DFT results

[r2SCAN+rVV10] amorphous C74H19B7 at 2.886 g/cm³ (remark: a learned potential made the glass; the glass is under strong stress; this method failed its lab check; its conductivities tend to be low): Allen-Feldman thermal conductivity at 600 K = 3.22 W m-1 K-1
[hybrid DFT (HSE06)] Zr4Si2CN [P-3m1, no. 164]: computed band gap = 0.00 eV
[AMSET without the carriers' screening of phonons (r2SCAN's bands fitted to HSE06's, with spin-orbit coupling)] Ga4GeSb2Se [I-42m, no. 121]: μh (AMSET, 600 K) = 128 cm² V⁻¹ s⁻¹, p-type PF_max (AMSET, 600 K) = 33.9 μW/(cm K²), S (AMSET, p = 10¹⁹ cm⁻³, T = 600 K) = 340 μV K⁻¹, peak p-type ZT at 600 K with an assumed lattice thermal conductivity = 1.05, AMSET-calculated p-type mobility at 600 K along the axis with the second-highest mobility = 127 cm² V⁻¹ s⁻¹, 1/τ_POP (holes, pure crystal, 600 K) = 27.3 per ps
[DFT (r2SCAN)] AuAsTeO6 [P-31c] (remark: has imaginary modes; without LO-TO splitting): highest optical phonon frequency at Γ = 681 cm^-1